Computed values

AlS3Y (space group Pnma) / r2SCAN / formation energy from the elements -1.79 eV/atom
CdCsKO2 (space group C2/m) / r2SCAN / theoretical density 4.533 g/cc / mean NN distance 2.374 Å / a 13.65 Å / b-axis lattice constant 3.755 Å / cell parameter along the c axis 9.628 Å / lattice angle β of the conventional cell 110.0 deg
FeKO5Pa (space group C2/c) / r²SCAN+U / me* at 13° from a 0.94 m₀ / me* along b 0.98 m₀ / effective electron mass at 13° to the ab-plane normal 1.8 m₀
Cd4SeS3 (space group R3m), In on Cd's site, site 3a at 0 0 0, in the growth that favours it most / r²SCAN+rVV10 with HSE06 band edges / ΔEf(q = +1) with the Fermi energy at the VBM -1.38 eV / ΔEf(q = 0) with the Fermi energy at the VBM 0.31 eV
BaCdOTe (space group P6_3mc) / r²SCAN with spin–orbit coupling / SOC-induced valence-band spin splitting 0.00 meV / magnitude of the conduction-band spin splitting 13 meV / conduction-band spin-splitting coefficient α 0.44 eV Å
Cl6Tl4V (space group P4/mnc) / r²SCAN+U+rVV10 / magnetic moment 0.00 μB per atom
NbPdRb2S4 (space group Fddd) / r²SCAN+rVV10 / nearest-neighbour bond length d(Nb–S) 2.31 Å / nearest-neighbour bond length d(Pd–S) 2.40 Å / nearest-neighbour bond length d(Rb–S) 3.41 Å
La2MgTiO6 (space group P21/c) / r²SCAN with spin–orbit coupling / SOC-induced valence-band spin splitting 0.00 meV / linear-in-k valence-band spin-splitting parameter 0.00 eV Å / magnitude of the conduction-band spin splitting 0.00 meV / conduction-band spin-splitting coefficient α 0.00 eV Å
CsCuHgS2 (space group P2/c) / r²SCAN+rVV10 / theoretical energy gap 1.82 eV
Rb4IrO5 (space group I4) / r2SCAN / Vzz at the Rb nucleus -7.22 ×10²¹ V/m² / asymmetry parameter η of the Rb EFG tensor 0.92 / absolute value of the nuclear quadrupole coupling constant of rubidium 23.3 MHz / highest ν_NQR(Rb) 13.2 MHz
BiRh4Sn (space group Pmn2_1) / r²SCAN+rVV10 / modulus of elasticity in shear 47 GPa / E 131 GPa
Ag2Al3Sr (space group P6/mmm), (10-11) face, a half layer of Al termination above Ag / r2SCAN / work function 4.03 eV
Bi2Mg4O9 (space group P-3c1), Mg vacancy, site 4d at 1/3 2/3 0.31 / r²SCAN with HSE06 band edges (remark: further charges may be stable) / (3+/2+) defect level above the top of the valence band 0.83 eV / (3+/2+) defect level below the bottom of the conduction band 2.02 eV / (2+/+) defect level above the top of the valence band 0.83 eV / (2+/+) defect level below the bottom of the conduction band 2.01 eV / (+/-) defect level above the top of the valence band 1.45 eV / (+/-) defect level below the bottom of the conduction band 1.40 eV
CuMnO3SSr2 (space group P4/nmm), (102) face, O termination above Mn (out of SrMnO), SrO (out of SrMnO) and Cu / r2SCAN / surface energy σ 0.79 J/m^2
Y3BiRu4O14 (space group R-3m) / r2SCAN / phonon free energy Fph(50 K) 63 meV atom⁻¹ / phonon free energy Fph(100 K) 62 meV atom⁻¹ / phonon free energy Fph(200 K) 53 meV atom⁻¹ / phonon free energy Fph(298 K) 36 meV atom⁻¹ / phonon free energy Fph(600 K) -52 meV atom⁻¹ / phonon free energy Fph(1000 K) -224 meV atom⁻¹
TiCu2Zn4 (space group Cmmm) / r2SCAN / average Bader volume per Ti atom 11.2 Å3 / average Bader volume per Cu atom 14.5 Å3 / average Bader volume per Zn atom 13.8 Å3
alpha-O5V2 (space group Pmmn), electron transport / HSE06 with spin–orbit coupling / absolute Seebeck coefficient S(T = 300 K) at doping level N = 1e+18 cm⁻³ -646 uV/K / absolute Seebeck coefficient S(T = 300 K) at doping level N = 1e+19 cm⁻³ -448 uV/K / absolute Seebeck coefficient S(T = 300 K) at doping level N = 1e+20 cm⁻³ -254 uV/K / absolute Seebeck coefficient S(T = 300 K) at doping level N = 1e+21 cm⁻³ -94 uV/K
ordered Ag2Te0.5Se0.5 (space group Amm2) / r2SCAN / Fermi-level density of states g(EF) in the presence of SOC 0.008 per eV per atom
BiLiSe2 (space group R-3m) / r²SCAN+rVV10 / bulk elastic modulus 43 GPa
Ba2HfOS3 (space group Immm) / optB88-vdW / directional harmonic mean hole mass ⟨1/mh*⟩⁻¹ 0.605 m₀
C3V4Zn (space group P6_3/mmc) / r2SCAN / ε′(633 nm) -2.5 / imaginary part of the dielectric function at 633 nm 25
BGeLiO4 (space group I-4), V_B, in the growth that favours it most / r²SCAN with HSE06 band edges (remark: further charges may be stable) / ΔEf(q = -3) with the Fermi energy at the VBM 15.83 eV
AgBr6KNp (space group P-31c) / r²SCAN+U / K 3p electron count per atom (filled states) 6.0 / barycentre of the filled part of the K 3p band referenced to the valence band edge Ev -12.64 eV / Ag 4d electron count per atom (filled states) 9.9 / barycentre of the filled part of the Ag 4d band referenced to the valence band edge Ev -1.80 eV / Np 6d electron count per atom (filled states) 2.2 / Np 5f electron count per atom (filled states) 3.8
LaTiAsO2 (space group Cmcm) / HSE06 with spin–orbit coupling / intrinsic Saa(300 K) -150 uV/K / intrinsic Saa(600 K) -97 uV/K / intrinsic Saa(900 K) -75 uV/K / intrinsic Seebeck coefficient along the b axis at room temperature 119 uV/K / intrinsic Seebeck coefficient along the b axis at 600 K 70 uV/K / intrinsic Seebeck coefficient along the b axis at 900 K 31 uV/K